Calculated properties

Stillinger-Weber (force field) predicts that hexagonal gallium nitride has a cell volume of 45.93 Å³, a number of atoms in the cell of 4 and a volume per atom of 11.48 Å³.
hybrid DFT (HSE06) predicts that La4BiP2Te (P2/m) has a unit cell volume (8 atoms) of 248.1 Å³.
DFT (r2SCAN) predicts that Mn2Pd3S6 (R-3m) has a unit-cell volume (hexagonal axes, 33 atoms) of 703.9 Å³.
r²SCAN+rVV10 gives Ni3Ga (Pm-3m) a volume of the conventional unit cell (4 atoms) of 43.87 Å³.
DFT (r2SCAN) predicts that Y2ZnAl3 (Fmmm) has a unit-cell volume of 1001 Å³ and a number of atoms in the cell of 48.
MACE-MPA-0 (machine-learned potential) predicts that Ti3Mo (Fm-3m) has a unit-cell volume of 259.8 Å³ and a number of atoms in the cell of 16.
DFT (r2SCAN) gives In3Al3P3Sb2As (Amm2) a volume of the unit cell of 1249 Å³ and a number of atoms in the cell of 48.
CHGNet 0.3.0 (machine-learned potential) gives AsBiO4 (Cmcm) a conventional cell volume (Z = 4) of 389.6 Å³.
MACE-MPA-0 (machine-learned potential) predicts that Ag3Co5 (Pmm2) has a unit cell volume of 109.7 Å³ and a number of atoms in the cell of 8.
DFT (PBEsol) predicts that STO (Amm2) has a unit-cell volume of 118.4 Å³ and a number of formula units Z of 2.
DFT-LDA gives Si3Ge (P-4m2) a cell volume of 80.25 Å³, a number of formula units Z of 1 and a volume per atom of 20.06 Å³.
DFT (r2SCAN) predicts that Pt3Cu3Al2 (R-3m) has a unit cell volume (hexagonal axes, 24 atoms) of 324.2 Å³.
DFT (r2SCAN) predicts that ScNi2P2 (P4/nmm) has a unit-cell volume of 132.4 Å³, a number of formula units Z of 2 and a volume per atom of 13.24 Å³.
DFT (PBEsol) predicts that HfCuAl5 (P4/mmm) has a cell volume V of 114.2 Å³ and a number of formula units Z of 1.
r²SCAN+U gives Na6Fe3(PO4)4 (P-1) a volume of the conventional unit cell (Z = 1) of 328.6 Å³.
PET-OMat-S (machine-learned potential) gives Na2TaNbO6 (P4/mmm) a volume of the unit cell of 127.4 Å³ and a number of formula units Z of 1.